r2SCAN+SOC predicts that Tm2Ni2Al (Immm) (remark: another spin order may be lower) has a net moment per formula unit of 3.27 μB.